At the r²SCAN+rVV10 level, I₂PSr₂ in No. 12 shows a unit cell volume of 712.2 Å³ and a number of formula units Z of 4. At the DFT-LDA level, Co₂FePt in No. 10 shows a unit cell volume of 46.68 Å³ and a number of formula units Z of 1. According to r²SCAN+U+rVV10, F₃W in No. 12 has a unit cell volume (16 atoms) of 215.8 Å³. At the r²SCAN level, MnNi₂Pt₉ in No. 123 shows a unit cell volume of 174.1 Å³ and a number of atoms in the cell of 12. According to GGA-PBEsol, half-Heusler AuScSn has a unit cell volume (Z = 4) of 264.5 Å³. According to DFT-LDA, W2MoO9 in Cmmm has a unit cell volume (24 atoms) of 324.6 Å³. At the r²SCAN+U level, Al₆CrGeH₃O₁₄ in No. 1 shows a unit cell volume of 200.5 Å³ and a number of formula units Z of 1. At the GGA-PBEsol level, α-quartz GeO₂ shows a unit cell volume of 122.6 Å³ and a number of atoms in the cell of 9.